Zn₀.₇₉In₀.₁₃Sn₀.₀₈O₁.₁₄₅ glass was studied in r²SCAN+rVV10 (remark: a learned potential made the glass), where its Cahill-Pohl minimum thermal conductivity at 300 K equals 0.95 W/(m K), its Cahill-Pohl minimum thermal conductivity at high temperature equals 1.1 W/(m K), its longitudinal speed of sound equals 5.23 km/s and its transverse speed of sound equals 2.51 km/s.
tetragonal KN3 (space group I4/mcm) (-2% uniaxial strain along [100]) was studied in PBEsol, where its static dielectric constant equals 5.7. Experiment gives unstrained KN3 (I4/mcm) a static permittivity of 6.9.